[SG4] Ta2Nb2Pt [Cm]: D(E) averaged from about 0.4 eV below to about 0.4 eV above EF = 0.851 states/eV per atom, energy relative to the composition-weighted average of Nb4Pt and Ta4Pt in their C2/m forms = -1.021 meV per atom
[GGA-PBEsol] ordered TiMg0.5Zn0.5Ga [P-3m1], 2 + 2 superlattice: D(E) averaged from about 0.4 eV below to about 0.4 eV above EF = 0.581 states/eV per atom, VRH shear modulus G = 72.61 GPa, Young's modulus (Voigt–Reuss–Hill average) = 177.2 GPa, ν_VRH = 0.220, polycrystalline longitudinal sound velocity = 5.947 km/s, transverse sound velocity vt of the polycrystalline aggregate = 3.564 km/s
[HSE06 hybrid DFT] YMg5Pd3Zn3 [Imm2]: D(E) averaged from about 0.4 eV below to about 0.4 eV above EF = 0.328 states/eV per atom
[HSE12s] TaMo5 [P-1]: D(E) averaged from about 0.4 eV below to about 0.4 eV above EF = 0.395 states/eV per atom
[r2SCAN+SOC] BaRh2Cd [R-3m]: D(E) averaged from about 0.4 eV below to about 0.4 eV above EF = 0.705 states/eV per atom
[AM05] Pd2AuSi4 [R-3m]: D(E) averaged from about 0.4 eV below to about 0.4 eV above EF = 0.309 states/eV per atom
[r2SCAN+D3(BJ)] laitakarite (Bi4Se2S), neutral Se antisite on the Bi site (SeBi) (6-fold site), 28-atom cell: D(E) averaged from about 0.4 eV below to about 0.4 eV above EF = 0.178 states/eV per atom
[GGA-PBEsol] La3CoAl3Sn2 [P31m], neutral La monovacancy (VLa), 27-atom cell: D(E) averaged from about 0.4 eV below to about 0.4 eV above EF = 0.582 states/eV per atom
[optPBE-vdW] Nb2Cd3Ir3 [R-3m], 2 + 2 superlattice: D(E) averaged from about 0.4 eV below to about 0.4 eV above EF = 0.558 states/eV per atom
[r2SCAN+rVV10] Ni12CrGe5 [P-62m], far pair: D(E) averaged from about 0.4 eV below to about 0.4 eV above EF = 0.653 states/eV per atom, electron spin polarization in an energy window around EF = 12.72 %, M_tot per cell = 8.21 μB, largest on-site spin moment = 2.996 μB, pair interaction energy (negative = attractive) = 0.118 eV
[r2SCAN+rVV10] Y3Ni8Ag [Cm], neutral Ni monovacancy (VNi) (site 3 of 4), 36-atom cell: D(E) averaged from about 0.4 eV below to about 0.4 eV above EF = 0.779 states/eV per atom
[rev-vdW-DF2] YScInAl [F-43m], neutral Al-on-Y antisite, 32-atom cell: D(E) averaged from about 0.4 eV below to about 0.4 eV above EF = 0.623 states/eV per atom
[AM05] V2Ru4ZnSi [P4/mmm], 1 + 1 superlattice: D(E) averaged from about 0.4 eV below to about 0.4 eV above EF = 0.338 states/eV per atom
[r2SCAN meta-GGA] Mg4Ta3TiN8 [R-3m]: D(E) averaged from about 0.4 eV below to about 0.4 eV above EF = 0.271 states/eV per atom
[r2SCAN meta-GGA] In2ScTi5Ag4 [I4/mmm]: D(E) averaged from about 0.4 eV below to about 0.4 eV above EF = 0.790 states/eV per atom, electron spin polarization in an energy window around EF = 10.75 %, Γ-point frequency of the computational cell's topmost phonon branch = 255.0 cm⁻¹, largest on-site spin moment = 1.208 μB
[r2SCAN+SOC] SrAgZn2In [C2]: D(E) averaged from about 0.4 eV below to about 0.4 eV above EF = 0.473 states/eV per atom
[r2SCAN+rVV10] Ti5Mo6Cu [Immm]: D(E) averaged from about 0.4 eV below to about 0.4 eV above EF = 1.188 states/eV per atom
[mTASK] Zr6Ga2CN [Amm2], 2 + 2 superlattice: D(E) averaged from about 0.4 eV below to about 0.4 eV above EF = 0.504 states/eV per atom
[GGA-PBEsol] Ru2BC [P-6m2], 2 + 2 superlattice: D(E) averaged from about 0.4 eV below to about 0.4 eV above EF = 0.356 states/eV per atom
[r2SCAN meta-GGA] ReNi5Al [P4/mmm], on the lattice of MnNi5Al: D(E) averaged from about 0.4 eV below to about 0.4 eV above EF = 0.877 states/eV per atom, VRH shear modulus G = 60.68 GPa, Young's modulus (Voigt–Reuss–Hill average) = 164.8 GPa, ν_VRH = 0.358, polycrystalline longitudinal sound velocity = 5.249 km/s, transverse sound velocity vt of the polycrystalline aggregate = 2.467 km/s
[GAM] Pb2AsI [R3m], neutral H interstitial defect (H_{i}), 28-atom cell: D(E) averaged from about 0.4 eV below to about 0.4 eV above EF = 0.176 states/eV per atom
[GGA-PBEsol] Ge5Si5C2 [Cm], +2.4% uniaxial strain along [010], other dimensions held: D(E) averaged from about 0.4 eV below to about 0.4 eV above EF = 0.167 states/eV per atom, strain energy per atom = 3.931 meV per atom, σ (uniaxial, tension positive) = 3.187 GPa
[vdW-DF] Ca4Co3Ir3Pb2 [R-3m], +3% biaxial strain in the (0001) plane, other dimensions held: D(E) averaged from about 0.4 eV below to about 0.4 eV above EF = 1.019 states/eV per atom, electron spin polarization in an energy window around EF = -41.03 %, largest on-site spin moment = 1.459 μB
[DFT-LDA] Mg3GeO [Imma]: D(E) averaged from about 0.4 eV below to about 0.4 eV above EF = 0.111 states/eV per atom